| formula | symmetry | case | method | remark | result |
|---|---|---|---|---|---|
| NiRuW2 | #25 | +2% axial strain in the [001] direction | DFT (PBEsol) | - | lowest optical phonon at the zone centre (negative if imaginary) 79.19 cm⁻¹ |
| A15 AuZr3 | - | - | r2SCAN meta-GGA | - | density of states within about 0.4 eV of the Fermi level 0.945 states/eV per atom; highest zone-centre vibration of the computed cell 233.7 cm⁻¹ |
| AlTi5Sb3 | #193 | - | r2SCAN meta-GGA | - | colour CIELAB (L*) 75; colour CIELAB (a*) 0.00; colour CIELAB (b*) 6; colour CIELAB (C*) 6 |
| GaCu2BS4 | #82 | (110) facet, terminated by S over CuGa, from the bulk band edges | r2SCAN meta-GGA | - | surface ionization energy 5.39 eV |
| In2Zn2Ag | #127 | - | r2SCAN meta-GGA | - | unscreened plasma energy of free electrons 8.46 eV; least unscreened plasma energy over polarisations 7.68 eV; lowest plasmon 10.74 eV; plasmonic quality −ε1/ε2 at 633 nm 1.7; sunlight absorbed by an opaque piece 13 %; daylight through a 10 nm film 15 % |
| ScNiCuSn | F-43m | - | r2SCAN meta-GGA | metallic, and in good metals electrons carry most of the heat | electronic thermal conductivity by Wiedemann Franz at 300 K 28 W/(m K); bulk over shear modulus 2.54; longitudinal sound speed 5.03 km/s; transverse sound speed 2.55 km/s; mean sound speed 2.86 km/s; Debye temperature 342 K; minimum lattice thermal conductivity 0.91 W/(m K) |
| Co3CrP4O16 | #6 | - | r2SCAN+U | - | shear modulus 59.4 GPa; Young's modulus 139 GPa; Poisson ratio 0.17; density 3.82 g/cm³; hydrostatic bulk modulus 68.7 GPa; universal anisotropy index 0.27 |
| RuTlK2Cl6 | #2 | - | r2SCAN+rVV10 | - | largest spin moment within a sphere 0.71 μB |
| amorphous Si57B25P18 oxide | - | - | r2SCAN+rVV10 | a learned potential made the glass | Cahill-Pohl minimum thermal conductivity at 300 K 0.94 W/(m K); Cahill-Pohl minimum thermal conductivity at high temperature 1.1 W/(m K); longitudinal speed of sound 5.03 km/s; transverse speed of sound 3.06 km/s |
| SrCa | Pmmn | - | r2SCAN meta-GGA | - | field gradient's asymmetry (Sr) 0.50; field gradient's asymmetry (Ca) 0.89 |
| RbH3S2 | #2 | - | r2SCAN+rVV10 | - | energy of formation -0.54 eV per atom |
| AgCsSiAs2 | #67 | - | r2SCAN+rVV10 shifted to the HSE06 gap | - | calculated onset above band gap 0.02 eV; onset of direct absorption at 10 per μm 2.27 eV; direct absorption at 589 nm 6.0 per μm; efficiency of an ideal solar cell 0.5 μm thick by direct absorption 31.6 % |